Calculated properties

crystal  symmetry  theory  remark  energy of mixing from ZnGeO3 and ZnSiO3 in the R3c structure [meV/atom]
Zn4SiGe3O12  R3  SCAN+rVV10  doubtful: it includes the strain energy of another functional's geometry  5.995